1. PuO2(IO3)2 (space group P2_1/c, #14): r2SCAN+rVV10 effective electron mass in the a direction 8.7 m0
2. SrMnOS (space group Cmc2_1, #36): r²SCAN bulk elastic modulus 64 GPa
3. TiS2 (space group Pca21), on the lattice of HfS2: GGA-PBEsol softest optical mode frequency at q = 0 (negative if unstable) 51.74 cm⁻¹
4. Y4Sn2Sb (space group I-42d, #122): r²SCAN dNN(Y–Sn) 3.08 Å, dNN(Y–Sb) 3.09 Å
5. Y2Mn3OsSi4 (space group P-4m2): r²SCAN formation energy per atom -0.7 eV per atom
6. Na3BiV2O8 (space group P2_1/c, #14): r²SCAN cell volume per atom 14 Å³/atom
7. ScHfPtPd (space group F-43m, #216): GGA-PBEsol softest optical mode frequency at q = 0 (negative if unstable) 54.27 cm⁻¹
8. In5SnSb3Te (space group P1, #1), Mg atom occupying an In lattice site (MgIn) (site 5 of 5), 1-in-15 replacement: vdW-DF-C09 (remark: doubtful: it includes the strain energy of another functional's geometry) energy of substitution -0.2 eV
9. C in place of As or P at the interface of In0.5Al0.5As on InP(001), 1.43×10¹⁴ per cm²: r²SCAN E_seg (relative to bulk InP) -0.28 eV, E_seg (relative to bulk In0.5Al0.5As) 0.18 eV, dopant energy in bulk In0.5Al0.5As relative to bulk InP -0.46 eV
10. YOI on BiOBr: r2SCAN+rVV10 with HSE06 band edges conduction band offset ΔEc (positive if lower in the bottom layer) 2.46 eV
11. a-Sb0.53Te0.27Se0.2: r2SCAN+rVV10 (remark: a learned potential made the glass) density (d) 5.809 g/cm3, Young's modulus (Y) 24.378 GPa, mean coordination 2.737, bond length (mean) 2.834 Å, E_form -0.026 eV per atom
12. LiTa3O8 (space group C2/c), Ti on Ta's site, site 8f at 0.24 0.09 0.75: r2SCAN with HSE06 band edges ε(-/2-) − Ev 4.67 eV, Ec − ε(-/2-) 0.27 eV
13. Ag2SnBi (space group Pbcm, #57): r2SCAN+rVV10 L* (CIELAB colour) 91, colour parameter a* 0.00, b* (CIELAB color) 2, metric chroma C*ab 2
14. Li3NbO4 (space group P2/c), Nb on Li's site, site 2e at 0 0.09 0.25: HSE06 ε(2-/4-) − Ev 4.87 eV, Ec − ε(2-/4-) 0.61 eV
15. Sc2MgB6 (space group P6/mmm, #191): r²SCAN calculated bandgap 0.0 eV
16. In3BP2As2 (space group Cmm2, #35): r²SCAN calculated bandgap 0.4 eV